First-principles data

| crystal | symmetry | case | theory | remark | defect formation enthalpy ΔHf [eV] |
|---|---|---|---|---|---|
| tin(IV) fluoride | I4/mmm | neutral V(F) defect, Wyckoff position 4e at (0, 0, 0.25), F-rich limit | r²SCAN+rVV10 | - | 4.06 |
| Sn3GaMg4Ba2 | P-4m2 | neutral Ba(i) defect, 30-atom cell, chemical potentials of the pure elements | DFT (LDA) | doubtful: it includes the strain energy of another functional's geometry | 0.79 |